At the r2SCAN+rVV10 level, Ca₃Ag₂Zn₂Sb₄ (P-3m1) shows a 3d-projected local density of states at the Fermi level per eV per calcium atom of 0.049, a 4d-projected local density of states at the Fermi level per eV per silver atom of 0.015, a 3d-projected local density of states at the Fermi level per eV per zinc atom of 0.001, a 5s-projected local density of states at the Fermi level per eV per antimony atom of 0.004 and a 5p-projected local density of states at the Fermi level per eV per antimony atom of 0.065.

According to r2SCAN meta-GGA, GdY2Mg3HgAl2 (Amm2) has a 5d-projected local density of states at the Fermi level per eV per gadolinium atom of 0.66, a 4f-projected local density of states at the Fermi level per eV per gadolinium atom of 0.032, a 4d-projected local density of states at the Fermi level per eV per yttrium atom of 0.68, a 5d-projected local density of states at the Fermi level per eV per mercury atom of 0.010 and a 3p-projected local density of states at the Fermi level per eV per aluminum atom of 0.53.

According to r2SCAN meta-GGA, Y₂ScP₃ (I4/mmm) has a 4d-projected local density of states at the Fermi level per eV per yttrium atom of 0.085, a 3d-projected local density of states at the Fermi level per eV per scandium atom of 0.086 and a 3p-projected local density of states at the Fermi level per eV per phosphorus atom of 0.077.

According to r2SCAN meta-GGA, EuMgAg₅ (I-4m2) has a 5d-projected local density of states at the Fermi level per eV per europium atom of 0.83, a 4f-projected local density of states at the Fermi level per eV per europium atom of 0.62 and a 4d-projected local density of states at the Fermi level per eV per silver atom of 0.039.

At the r2SCAN meta-GGA level, MgPd₆In (P-6m2) shows a 4d-projected local density of states at the Fermi level per eV per palladium atom of 0.92, a 5s-projected local density of states at the Fermi level per eV per indium atom of 0.15 and a 5p-projected local density of states at the Fermi level per eV per indium atom of 0.23.

According to r2SCAN meta-GGA, Mg2Au4ZnSn (R-3m) has a 5d-projected local density of states at the Fermi level per eV per gold atom of 0.052, a 3d-projected local density of states at the Fermi level per eV per zinc atom of 0.006, a 5s-projected local density of states at the Fermi level per eV per tin atom of 0.065 and a 5p-projected local density of states at the Fermi level per eV per tin atom of 0.42.

According to r2SCAN meta-GGA, LaPdPt₄ (P-6m2) has a 5d-projected local density of states at the Fermi level per eV per lanthanum atom of 0.19, a 4f-projected local density of states at the Fermi level per eV per lanthanum atom of 0.043, a 4d-projected local density of states at the Fermi level per eV per palladium atom of 0.43 and a 5d-projected local density of states at the Fermi level per eV per platinum atom of 0.63.

According to r2SCAN+rVV10, C₂₀H₈NiS₁₂ (P-1) has a 3d-projected local density of states at the Fermi level per eV per nickel atom of 0.22, a 2p-projected local density of states at the Fermi level per eV per carbon atom of 0.048, a 1s-projected local density of states at the Fermi level per eV per hydrogen atom of 0.00 and a 3p-projected local density of states at the Fermi level per eV per sulfur atom of 0.15.

According to r2SCAN meta-GGA, Ba₂PdPt₄Sn₃ (P-4m2) has a 5d-projected local density of states at the Fermi level per eV per barium atom of 0.43, a 4d-projected local density of states at the Fermi level per eV per palladium atom of 0.50, a 5d-projected local density of states at the Fermi level per eV per platinum atom of 0.35, a 5s-projected local density of states at the Fermi level per eV per tin atom of 0.066 and a 5p-projected local density of states at the Fermi level per eV per tin atom of 0.56.

At the r2SCAN meta-GGA level, Sc₂ZnGa₈ (P4/mmm) shows a 3d-projected local density of states at the Fermi level per eV per scandium atom of 0.55, a 3d-projected local density of states at the Fermi level per eV per zinc atom of 0.023, a 4s-projected local density of states at the Fermi level per eV per gallium atom of 0.093 and a 4p-projected local density of states at the Fermi level per eV per gallium atom of 0.23.

According to r2SCAN meta-GGA, TiIrPtZn (I-4m2) has a 3d-projected local density of states at the Fermi level per eV per titanium atom of 0.55, a 5d-projected local density of states at the Fermi level per eV per iridium atom of 0.21, a 5d-projected local density of states at the Fermi level per eV per platinum atom of 0.13 and a 3d-projected local density of states at the Fermi level per eV per zinc atom of 0.010.

At the r2SCAN meta-GGA level, Tl₂Cr₃S₆ (C2/m) shows a 6s-projected local density of states at the Fermi level per eV per thallium atom of 0.082, a 6p-projected local density of states at the Fermi level per eV per thallium atom of 0.010, a 3d-projected local density of states at the Fermi level per eV per chromium atom of 0.13 and a 3p-projected local density of states at the Fermi level per eV per sulfur atom of 0.16.

At the r2SCAN meta-GGA level, V₂FeCoIr₂Al₂ (P-4m2) shows a 3d-projected local density of states at the Fermi level per eV per vanadium atom of 0.94, a 3d-projected local density of states at the Fermi level per eV per iron atom of 0.87, a 3d-projected local density of states at the Fermi level per eV per cobalt atom of 0.29, a 5d-projected local density of states at the Fermi level per eV per iridium atom of 0.27 and a 3p-projected local density of states at the Fermi level per eV per aluminum atom of 0.17.

At the r2SCAN meta-GGA level, CuAg₂Au (P4mm) shows a 3d-projected local density of states at the Fermi level per eV per copper atom of 0.089, a 4d-projected local density of states at the Fermi level per eV per silver atom of 0.040 and a 5d-projected local density of states at the Fermi level per eV per gold atom of 0.091.

At the r2SCAN meta-GGA level, ScRhSn₄ (I4/mcm) shows a 3d-projected local density of states at the Fermi level per eV per scandium atom of 0.36, a 4d-projected local density of states at the Fermi level per eV per rhodium atom of 0.31, a 5s-projected local density of states at the Fermi level per eV per tin atom of 0.031 and a 5p-projected local density of states at the Fermi level per eV per tin atom of 0.32.

According to r2SCAN meta-GGA, Y₂MgIn (Fm-3m) has a 4d-projected local density of states at the Fermi level per eV per yttrium atom of 1.09, a 5s-projected local density of states at the Fermi level per eV per indium atom of 0.009 and a 5p-projected local density of states at the Fermi level per eV per indium atom of 0.052.

At the r2SCAN meta-GGA level, CaLaAg4 (Imm2) shows a 3d-projected local density of states at the Fermi level per eV per calcium atom of 0.44, a 5d-projected local density of states at the Fermi level per eV per lanthanum atom of 1.37, a 4f-projected local density of states at the Fermi level per eV per lanthanum atom of 0.14 and a 4d-projected local density of states at the Fermi level per eV per silver atom of 0.033.

At the r2SCAN meta-GGA level, ErTl3 (Pm-3m) shows a 5d-projected local density of states at the Fermi level per eV per erbium atom of 0.68, a 6s-projected local density of states at the Fermi level per eV per thallium atom of 0.072 and a 6p-projected local density of states at the Fermi level per eV per thallium atom of 0.30.

According to r2SCAN meta-GGA, MoNi₅Pt₆ (Cmmm) has a 4d-projected local density of states at the Fermi level per eV per molybdenum atom of 0.70, a 3d-projected local density of states at the Fermi level per eV per nickel atom of 1.29 and a 5d-projected local density of states at the Fermi level per eV per platinum atom of 0.54.

At the r2SCAN meta-GGA level, Hf₃RhZn₂ (P4/mmm) shows a 5d-projected local density of states at the Fermi level per eV per hafnium atom of 0.48, a 4d-projected local density of states at the Fermi level per eV per rhodium atom of 0.43 and a 3d-projected local density of states at the Fermi level per eV per zinc atom of 0.009.

According to r2SCAN meta-GGA, VMn₃Co₄ (I4/mmm) has a 3d-projected local density of states at the Fermi level per eV per vanadium atom of 0.35, a 3d-projected local density of states at the Fermi level per eV per manganese atom of 0.14 and a 3d-projected local density of states at the Fermi level per eV per cobalt atom of 0.083.

At the r2SCAN meta-GGA level, Mg₃Rh₂In (Cmmm) shows a 4d-projected local density of states at the Fermi level per eV per rhodium atom of 0.63, a 5s-projected local density of states at the Fermi level per eV per indium atom of 0.037 and a 5p-projected local density of states at the Fermi level per eV per indium atom of 0.48.

At the r2SCAN meta-GGA level, Cr₃Pd₁₂Zn (P4/mmm) shows a 3d-projected local density of states at the Fermi level per eV per chromium atom of 1.59, a 4d-projected local density of states at the Fermi level per eV per palladium atom of 1.10 and a 3d-projected local density of states at the Fermi level per eV per zinc atom of 0.008.

At the r2SCAN meta-GGA level, V₃Rh₅Pd (P6₃/mcm) shows a 3d-projected local density of states at the Fermi level per eV per vanadium atom of 1.04, a 4d-projected local density of states at the Fermi level per eV per rhodium atom of 0.60 and a 4d-projected local density of states at the Fermi level per eV per palladium atom of 0.41.

At the r2SCAN meta-GGA level, BaPt₄Ge₄ (I4/m) shows a 5d-projected local density of states at the Fermi level per eV per barium atom of 0.49, a 5d-projected local density of states at the Fermi level per eV per platinum atom of 0.17, a 4s-projected local density of states at the Fermi level per eV per germanium atom of 0.099 and a 4p-projected local density of states at the Fermi level per eV per germanium atom of 0.19.

At the r2SCAN meta-GGA level, Ta₂Nb₅W (I4/mmm) shows a 5d-projected local density of states at the Fermi level per eV per tantalum atom of 1.07, a 4d-projected local density of states at the Fermi level per eV per niobium atom of 1.03 and a 5d-projected local density of states at the Fermi level per eV per tungsten atom of 0.79.

According to r2SCAN meta-GGA, Nb₂CrRh₉ (P4/mmm) has a 4d-projected local density of states at the Fermi level per eV per niobium atom of 0.38, a 3d-projected local density of states at the Fermi level per eV per chromium atom of 1.16 and a 4d-projected local density of states at the Fermi level per eV per rhodium atom of 0.61.

According to r2SCAN meta-GGA, BaAg₂Al (R-3m) has a 5d-projected local density of states at the Fermi level per eV per barium atom of 0.63, a 4d-projected local density of states at the Fermi level per eV per silver atom of 0.068 and a 3p-projected local density of states at the Fermi level per eV per aluminum atom of 0.88.

At the r2SCAN meta-GGA level, Sr3Ag9Ga2 (Immm) shows a 4d-projected local density of states at the Fermi level per eV per strontium atom of 0.48, a 4d-projected local density of states at the Fermi level per eV per silver atom of 0.043, a 4s-projected local density of states at the Fermi level per eV per gallium atom of 0.059 and a 4p-projected local density of states at the Fermi level per eV per gallium atom of 0.90.

At the r2SCAN meta-GGA level, CuMn₂Se₂S₂ (F-43m) shows a 3d-projected local density of states at the Fermi level per eV per copper atom of 0.23, a 3d-projected local density of states at the Fermi level per eV per manganese atom of 0.33, a 4p-projected local density of states at the Fermi level per eV per selenium atom of 0.38 and a 3p-projected local density of states at the Fermi level per eV per sulfur atom of 0.37.

At the r2SCAN meta-GGA level, Fe2Pd8In (C2/m) shows a 3d-projected local density of states at the Fermi level per eV per iron atom of 0.88, a 4d-projected local density of states at the Fermi level per eV per palladium atom of 0.31, a 5s-projected local density of states at the Fermi level per eV per indium atom of 0.078 and a 5p-projected local density of states at the Fermi level per eV per indium atom of 0.36.

According to r2SCAN meta-GGA, Mn₅Fe₅C₄ (P1) has a 3d-projected local density of states at the Fermi level per eV per manganese atom of 0.51, a 3d-projected local density of states at the Fermi level per eV per iron atom of 0.45 and a 2p-projected local density of states at the Fermi level per eV per carbon atom of 0.16.